First-principles data

cubic HfMnRhCo (F-43m)
functional: PBEsol+DMFT
largest lasting moment of a d shell in the paramagnet: 3.836 μB
largest instantaneous moment of a d shell: 3.948 μB

monoclinic Cr10MnCu (C2/m)
functional: PBEsol+DMFT
largest lasting moment of a d shell in the paramagnet: 1.392 μB
largest instantaneous moment of a d shell: 2.504 μB
mass enhancement of the quasiparticles: 1.788

tetragonal BaRu2GeP (I4mm)
functional: PBEsol+DMFT
largest lasting moment of a d shell in the paramagnet: 0.093 μB
largest instantaneous moment of a d shell: 1.439 μB
mass enhancement of the quasiparticles: 1.114

cubic Ba2FeBiO6 (Fm-3m)
functional: PBEsol+DMFT
remark: not the ground state
largest lasting moment of a d shell in the paramagnet: 3.322 μB
largest instantaneous moment of a d shell: 3.533 μB

Fe4AlSi3 (P4/mmm)
functional: PBEsol+DMFT
largest lasting moment of a d shell in the paramagnet: 0.082 μB
largest instantaneous moment of a d shell: 1.552 μB
mass enhancement of the quasiparticles: 1.261

orthorhombic Pd4Sn (Fdd2), (100)-oriented surface, film thickness 7.2 Å
functional: PBEsol+DMFT
largest lasting moment of a d shell in the paramagnet: 0.021 μB
largest instantaneous moment of a d shell: 0.662 μB
mass enhancement of the quasiparticles: 1.045

tetragonal Mn4Pd3Ni (I4/mmm), same cell size and shape as Mn4Co3Ni
functional: PBEsol+DMFT
largest lasting moment of a d shell in the paramagnet: 3.487 μB
largest instantaneous moment of a d shell: 3.639 μB

tetragonal VCo2Al (P4/mmm)
functional: PBEsol+DMFT
largest lasting moment of a d shell in the paramagnet: 0.602 μB
largest instantaneous moment of a d shell: 1.938 μB
mass enhancement of the quasiparticles: 1.843

tetragonal TaNbW2 (P4/mmm), (110)-oriented surface, film thickness 4.5 Å
functional: PBEsol+DMFT
largest lasting moment of a d shell in the paramagnet: 0.119 μB
largest instantaneous moment of a d shell: 1.718 μB
mass enhancement of the quasiparticles: 1.025

tetragonal CaMnO2 (P4/mmm), same cell size and shape as CaFeO2
functional: PBEsol+DMFT
largest lasting moment of a d shell in the paramagnet: 4.467 μB
largest instantaneous moment of a d shell: 4.532 μB

monoclinic Sr2CaCoS6 (P2_1/c)
functional: PBEsol+DMFT
largest lasting moment of a d shell in the paramagnet: 0.857 μB
largest instantaneous moment of a d shell: 1.523 μB
mass enhancement of the quasiparticles: 2.141

tetragonal RhPd (I4_1/amd), +2% uniaxial deformation along [001]
functional: PBEsol+DMFT
largest lasting moment of a d shell in the paramagnet: 0.268 μB
largest instantaneous moment of a d shell: 1.318 μB
mass enhancement of the quasiparticles: 1.303

orthorhombic Ru2PtNi (Pmmm)
functional: PBEsol+DMFT
largest lasting moment of a d shell in the paramagnet: 0.222 μB
largest instantaneous moment of a d shell: 1.593 μB
mass enhancement of the quasiparticles: 1.321

orthorhombic TaRhCoPt (Pmmm), +1% axial strain along [001] at fixed cross-section
functional: PBEsol+DMFT
largest lasting moment of a d shell in the paramagnet: 0.401 μB
largest instantaneous moment of a d shell: 1.494 μB
mass enhancement of the quasiparticles: 1.499

trigonal AgTlRhF6 (P312), neutral Cu(i) defect, 27 atoms per supercell
functional: PBEsol+DMFT
largest lasting moment of a d shell in the paramagnet: 0.978 μB
largest instantaneous moment of a d shell: 0.992 μB